DFT results

[r2SCAN with HSE06 band edges] Rb2WO4 (space group C2/m), Ba on Rb's site, site 4i at 0.01 0 0.24, in the growth that favours it most (remark: further charges may be stable): defect formation energy of the +1 charge state for EF at the valence band edge = -4.11 eV, defect formation energy of the 0 charge state for EF at the valence band edge = 0.36 eV, defect formation energy of the -1 charge state for EF at the valence band edge = 7.43 eV
[r2SCAN with HSE06 band edges] Ag2Ga2TeS3 (space group C2), Ga vacancy, in the growth that favours it most: defect formation energy of the +1 charge state for EF at the valence band edge = 1.92 eV, defect formation energy of the 0 charge state for EF at the valence band edge = 2.51 eV, defect formation energy of the -1 charge state for EF at the valence band edge = 3.24 eV, defect formation energy of the -2 charge state for EF at the valence band edge = 4.39 eV, defect formation energy of the -3 charge state for EF at the valence band edge = 5.97 eV
[r2SCAN with HSE06 band edges] Sr2PO3N (space group Pnma), F on O's site, site 4c at 0.5 0.25 0.57, in the growth that favours it most: defect formation energy of the +1 charge state for EF at the valence band edge = -0.80 eV, defect formation energy of the 0 charge state for EF at the valence band edge = 2.65 eV, defect formation energy of the -1 charge state for EF at the valence band edge = 5.51 eV
[r2SCAN+rVV10 with HSE06 band edges] Mg3Te2Se (space group Cc), Te vacancy, site 4a at 0.39 0.25 0.64, in the growth that favours it most (remark: further charges may be stable): defect formation energy of the +2 charge state for EF at the valence band edge = -1.34 eV, defect formation energy of the +1 charge state for EF at the valence band edge = 0.36 eV, defect formation energy of the 0 charge state for EF at the valence band edge = 1.92 eV, defect formation energy of the -1 charge state for EF at the valence band edge = 4.86 eV, defect formation energy of the -2 charge state for EF at the valence band edge = 8.40 eV